Computed values

Sr2NiPd3Ga4 in P-4m2 by r²SCAN → electric field gradient Vzz at Sr 0.98 ×10²¹ V/m², asymmetry parameter of the electric field gradient at Sr 0.09, absolute value of the nuclear quadrupole coupling constant of strontium 7.26 MHz, highest zero-field quadrupole resonance frequency of the Sr nuclei 1.21 MHz, electric field gradient Vzz at Ni 1.09 ×10²¹ V/m², asymmetry parameter of the electric field gradient at Ni 0.00